Task: estimate the MACE-MPA-0+D3(BJ) (machine-learned potential) result for monoclinic AgGaP₂Se₄S₂ in #5.
Answer: unit cell volume 449.2 Å³, number of atoms in the cell 20 and volume per atom 22.46 Å³

Task: estimate the r2SCAN+rVV10 result for tetragonal Zr₂Co₂BiSb in #115.
Answer: unit cell volume (6 atoms) 113.7 Å³ and volume per atom 18.95 Å³

Q: What does PET-OMAD-S+D3(BJ) (machine-learned potential) give for CsLuS2 in P63/mmc?
A: The unit cell volume (Z = 2) is 204.4 Å³ and the volume per atom is 25.56 Å³.

Task: estimate the r2SCAN meta-GGA result for orthorhombic lanthanum strontium aluminate in #63.
Answer: unit cell volume (28 atoms) 355.3 Å³ and volume per atom 12.69 Å³

Q: What does HSE06+D3(BJ) give for tetragonal ordered Nb₂Se₀.₂₅S₀.₇₅ in #107?
A: The unit cell volume (24 atoms) is 388.9 Å³.

Task: estimate the DFT (PBEsol) result for orthorhombic MgCaO₂ in #59.
Answer: unit cell volume (Z = 2) 92.18 Å³

Task: estimate the SevenNet-0 (machine-learned potential) result for rhombohedral PbSi₃C₄ in #160.
Answer: unit cell volume (hexagonal axes) 293.9 Å³, number of atoms in the cell 24 and volume per atom 12.24 Å³

Task: estimate the DFT (PBEsol) result for WTiO4 in Imm2.
Answer: unit cell volume (12 atoms) 192.5 Å³

Q: What does DFT-LDA give for trigonal TlMgScCl₆ in #149?
A: The unit cell volume (Z = 1) is 233.8 Å³.

Q: What does SevenNet-0 (machine-learned potential) give for tetragonal Ba₂SnZrO₆ in #123?
A: The unit cell volume is 150.5 Å³, the number of formula units Z is 1 and the volume per atom is 15.05 Å³.

Task: estimate the r2SCAN meta-GGA result for Li2O2 in Pbca.
Answer: unit cell volume (Z = 4) 137.8 Å³

Task: estimate the MACE-MPA-0 (machine-learned potential) result for Ba2NbPbO6 in P4/mmm.
Answer: unit cell volume (10 atoms) 161.8 Å³

Task: estimate the SevenNet-0 (machine-learned potential) result for tetragonal Cd₃BeN₂O in #123.
Answer: unit cell volume (Z = 1) 91.87 Å³

Q: What does DFT (PBE) give for high quartz (silicon(IV) oxide)?
A: The unit cell volume (Z = 3) is 126.1 Å³.

Task: estimate the BEEF-vdW result for rhombohedral AgCl₃ in #166.
Answer: unit cell volume (hexagonal axes) 341.3 Å³, number of atoms in the cell 12 and volume per atom 28.44 Å³

Task: estimate the DFT (PBEsol) result for monoclinic NaRuO₃ in #14.
Answer: unit cell volume (Z = 4) 349.9 Å³